Computed values

Task: estimate the PBEsol result for InGa2Sn [Fm-3m].
Answer: lowest optical phonon at the zone centre (negative if imaginary) 85.05 cm⁻¹

Q: What does r2SCAN+rVV10 give for HfSnSe4 [C2/m] (remark: may be too low, without LO-TO splitting)?
A: The highest phonon frequency is 242 cm-1.

Q: What does r2SCAN give for AlIn3NP3 [Cm] ([100]–[010] shear strain: +3.6%) (remark: doubtful: the gap is so narrow that the bands may be crossed or inverted)?
A: The calculated band gap is 0.10 eV.

Task: estimate the r2SCAN result for Al3NiS6 [R-3].
Answer: density 3.209 g/cm³, mean distance to the nearest neighbour 2.376 Å, lattice constant a 5.999 Å, lattice constant c 16.54 Å and mean distance from the Al site to its 6 nearest neighbours 2.403 Å

Task: estimate the r2SCAN+rVV10 result for iridium (100) [Fm-3m] on zirconium dihydride (101) [I4/mmm].
Answer: work of separation 4.64 J/m², shortest distance across 1.79 Å and contact potential 1.92 eV

Task: estimate the r2SCAN result for beta-IrSn4.
Answer: field gradient Vzz (Sn) 12.5 ×10²¹ V/m² and field gradient's asymmetry (Sn) 0.68

Task: estimate the r2SCAN+rVV10 result for C19H14ClCuN3O [P-1].
Answer: nearest neighbours (H–C) 1.08 Å, nearest neighbours (C–O) 1.27 Å, nearest neighbours (N–N) 1.29 Å, nearest neighbours (N–C) 1.34 Å, nearest neighbours (C–C) 1.38 Å and nearest neighbours (N–Cu) 1.95 Å

Q: What does r2SCAN give for the Y4Fe3Al16(001) surface [P4/mmm] (remark: on the Al side of (001), next to Al and Fe)?
A: The barrier to splitting adsorbed N2 in r2SCAN is 0.87 eV and the energy of N2's fragments side by side in r2SCAN is -2.37 eV.

Q: What does r2SCAN+rVV10 give for Pnma NiGe(101) on P42/mnm GeO2(110) (remark: this method failed a lab check: work of separation)?
A: The work of separation is 1.40 J/m².

Q: What does r2SCAN+rVV10 give for NaPbIn2Br5 [Cmc21]?
A: The energy of formation is -1.03 eV/atom.

Q: What does N12 give for SrCuGe2Si [I4mm]?
A: The volume is 18.4 Å³/atom.

Q: What does r2SCAN+U give for Sr2NiPtO6 [P21/c]?
A: The states at the Fermi level per eV per atom of its element (Sr 4d) is 0.060, the states at the Fermi level per eV per atom of its element (Ni 3d) is 0.19, the states at the Fermi level per eV per atom of its element (Pt 5d) is 1.06 and the states at the Fermi level per eV per atom of its element (O 2p) is 0.32.

Q: What does r2SCAN give for BaMn2C2 [I4/mmm]?
A: The mean Bader basin volume (Ba) is 25.2 Å³, the mean Bader basin volume (Mn) is 10.3 Å³ and the mean Bader basin volume (C) is 15.3 Å³.

Q: What does r2SCAN+rVV10 give for TiSn3S7Te [P3m1] (under uniaxial strain of +2.4% in the [11-20] direction, other dimensions fixed)?
A: The energy relative to the unstrained cell is 4.379 meV/atom and the uniaxial stress, positive in tension is 2.660 GPa.

Q: What does r2SCAN+rVV10 give for Cu3TiTe3Se [R3m]?
A: The field gradient's asymmetry (Te) is 0.36, the field gradient Vzz (Se) is -12.1 ×10²¹ V/m² and the field gradient's asymmetry (Se) is 0.00.

Task: estimate the PBEsol result for YCuZnAl2 [I4mm].
Answer: lowest optical phonon at the zone centre (negative if imaginary) 119.5 cm⁻¹, resistivity from phonons at 300 K (in the basal plane) 9.747 μΩ cm, resistivity from phonons at 300 K (along c) 12.04 μΩ cm, electron-phonon coupling constant λ 0.280 and electrons' mean free path at 300 K 12.02 nm

Task: estimate the r2SCAN result for NaYMgWO6 [P21].
Answer: vibrational free energy (50 K) 67 meV/atom, vibrational free energy (100 K) 66 meV/atom, vibrational free energy (200 K) 57 meV/atom, vibrational free energy (298 K) 41 meV/atom, vibrational free energy (600 K) -43 meV/atom and vibrational free energy (1000 K) -211 meV/atom

Q: What does r2SCAN give for TiNb2Sb [Ama2]?
A: The states at the Fermi level per eV per atom of its element (Ti 3d) is 1.67, the states at the Fermi level per eV per atom of its element (Nb 4d) is 1.22, the states at the Fermi level per eV per atom of its element (Sb 5s) is 0.023 and the states at the Fermi level per eV per atom of its element (Sb 5p) is 0.14.

Q: What does HSE06 give for Pb3SnS2Se2 [Pmm2] (under uniaxial strain of +1.5% in the [100] direction, other dimensions fixed)?
A: The calculated band gap is 0.44 eV.

Q: What does TASK give for NbSn2S4Se2 [C2/m]?
A: The density of states within about 0.4 eV of the Fermi level is 0.248 states/eV per atom.

Task: estimate the LDA result for Mg2PbZnTe4 [Cm].
Answer: hole mass (harmonic mean over directions) 0.544 m_e

Task: estimate the r2SCAN result for Na2MgHfSe4 [P2/m].
Answer: mean electron mass 0.55 m_e

Q: What does rev-vdW-DF2 give for a (100) film of WRh2Co (about 8 Å thick ({0001} on the underlying hexagonal axes))?
A: The density of states within about 0.2 eV of the Fermi level is 0.925 states/eV per atom, the spin polarisation near the Fermi level is -18.61 % and the largest spin moment on one atom is 0.891 μB.

Task: estimate the r2SCAN result for Ra3Tc2O7 [I4/mmm].
Answer: sizes of spin moments (with spin-orbit coupling, Tc) 1.52 μB

Q: What does r2SCAN give for Ta3Nb4Au [Pmmm]?
A: The width of hyperbolic range is 0.00 eV and the mean interband ε2 from 800 to 2500 nm is 63.

Task: estimate the r2SCAN with HSE06 band edges result for antisite gallium on the copper sublattice in Cu2Ga2SeS3 [C2] (remark: further charges may be stable).
Answer: transition level above valence band (+2/0) 1.30 eV and transition level below conduction band (+2/0) 0.63 eV

Task: estimate the r2SCAN result for Mg3Cu3As4 [P-43m].
Answer: volume 19.7 Å³/atom

Task: estimate the r2SCAN result for LaPdGaAl2 [Imm2].
Answer: states at the Fermi level per eV per atom of its element (La 5d) 0.78, states at the Fermi level per eV per atom of its element (La 4f) 0.082, states at the Fermi level per eV per atom of its element (Pd 4d) 0.17, states at the Fermi level per eV per atom of its element (Ga 4s) 0.029, states at the Fermi level per eV per atom of its element (Ga 4p) 0.38 and states at the Fermi level per eV per atom of its element (Al 3p) 0.30

Q: What does r2SCAN+rVV10 give for gold (111) deposited on yttrium fluoride (001) (β-YF3 type) (remark: this method failed a lab check: a work of adhesion's change between two substrates)?
A: The work of separation is 0.520 J/m², the work of adhesion (at most twice the metal's surface energy) is 0.520 J/m² and the contact angle is 125 degrees.

Task: estimate the r2SCAN result for the Cu2HgGeSe3S(110) surface [Cm] (Hg termination above Se and Cu).
Answer: work function 4.83 eV

Task: estimate the r2SCAN+rVV10 result for chromium dioxide (100) [P42/mnm] on SrBi2O4 (100) [C2/m] (remark: this method failed a lab check: work of separation).
Answer: work of separation 0.43 J/m²

Task: estimate the r2SCAN+rVV10 result for C4H18Cl2CuN10O2 [P-1].
Answer: electron mass (along b) 32 m_e